LiEuInS3 (space group Cmcm) was studied in r2SCAN+rVV10, where its density equals 4.74 g/cm³, its energy above competing phases equals 163 meV/atom, its cohesive energy equals 4.07 eV/atom and its states at Fermi level equals 0.11 per eV per atom.
NiAl (space group R-3m) was studied in DFT-PBEsol, where its density equals 6.064 g/cm³, its mean distance to the nearest neighbour equals 2.479 Å and its mean distance from Ni to its 8 nearest neighbours equals 2.479 Å. As measured, NiAl (Pm-3m) has a density of 5.86 g/cm³.
Fe3F8 (space group Cmmm) was studied in r2SCAN+U, where its density equals 3.73 g/cm³ and its energy above competing phases equals 75 meV/atom.
Within DFT-r2SCAN, RhSi2P2 (space group C2/c, #15) is found to have a density of 4.43 g/cm³, a cohesive energy of 4.67 eV/atom and a states at Fermi level of 0.264 per eV per atom.
CoO(OH) (space group P63mc, #186) was studied in r2SCAN+rVV10, where its density equals 5.02 g/cm³ and its cohesive energy equals 4.54 eV/atom. In experiments on CoO(OH) (R-3m), the density is 4.72 g/cm³.
Within DFT-PBE, the Ce-Ir-In compound Ce2IrIn8 (space group P4/mmm, #123) is found to have a density of 8.44 g/cm³, an energy above competing phases of -1 meV/atom, a cohesive energy of 3.54 eV/atom and a states at Fermi level of 1.15 per eV per atom.
Within r2SCAN+U, CeCoF6 (space group R-3) is found to have a density of 4.11 g/cm³ and an energy above competing phases of 43 meV/atom.
the barium copper zinc antimonide Ba2CuZn2Sb3 (space group P63/mmc, #194) was studied in DFT-HSE06, where its density equals 5.89 g/cm³ and its energy above competing phases equals 21 meV/atom.
Within DFT-r2SCAN, the potassium samarium hafnium oxide KSmHf2O6 (space group Pmn21, #31) is found to have a density of 8.02 g/cm³ and an energy above competing phases of -4 meV/atom.
Within r2SCAN+U, the manganese iron technetium oxide MnFe2TcO6 (space group Pc, #7) is found to have a density of 5.63 g/cm³ and an energy above competing phases of 31 meV/atom.
Within DFT-r2SCAN, the tantalum aluminum boride Ta2AlB6 (space group P6/mmm, #191) is found to have a density of 9.44 g/cm³ and a states at Fermi level of 0.22 per eV per atom.
Within DFT-PBE, the silver barium erbium sulfide AgBaErS3 (space group C2/m, #12) is found to have a density of 5.71 g/cm³ and an energy above competing phases of 18 meV/atom.